DFT results

Task: estimate the DFT-r2SCAN result for MnCuAu<sub>2</sub> (Pmmn).
Answer: site moments (Mn) 4.17 μB and site moments (Au) 0.06 μB

Q: What does DFT-r2SCAN give for Ni<sub>2</sub>Pd<sub>5</sub> (C2/c)?
A: The site moments (Ni) is 1.19 μB.

Q: What does DFT-r2SCAN give for Mn2CoPt9 (P4/mmm)?
A: The site moments (Mn) is 4.07 μB and the site moments (Co) is 2.36 μB.

Q: What does r2SCAN+U give for Rb<sub>2</sub>CuCl<sub>4</sub>·2H<sub>2</sub>O (P4<sub>2</sub>/mnm)?
A: The site moments (Cu) is 0.70 μB.

Task: estimate the r2SCAN+U result for CuMn<sub>3</sub>(PO<sub>4</sub>)<sub>4</sub> (Pm).
Answer: site moments (Cu) -0.90 μB

Task: estimate the r2SCAN+U result for AcAl<sub>2</sub>CrO<sub>6</sub> (C2/c).
Answer: site moments (Cr) 2.47 μB

Task: estimate the DFT-r2SCAN result for ScNiPt4Ga2 (P4/mmm).
Answer: site moments (Ni) 0.34 μB

Q: What does DFT-r2SCAN give for TiNbMnCo (P4mm)?
A: The site moments (Ti) is -0.03 μB, the site moments (Nb) is 0.05 μB, the site moments (Mn) is -0.21 μB and the site moments (Co) is 1.41 μB.